Computed values

CrSO3 in Pnma / PBE / volume of the unit cell 263.6 Å³ / number of formula units Z 4
Hf4V4Si3Ge in Amm2 / r2SCAN / volume of the unit cell 383.6 Å³ / number of formula units Z 2 / volume per atom 15.98 Å³
BaPd2Zn2 in Fmmm / SevenNet-0 (machine-learned potential) (remark: doubtful: it relaxed to a cell whose proportions differ from the given one's by over 8%) / volume of the unit cell (Z = 4) 442.1 Å³
PdTe5 in P2/m / PET-OMat-S (machine-learned potential) / volume of the unit cell (Z = 1) 178.2 Å³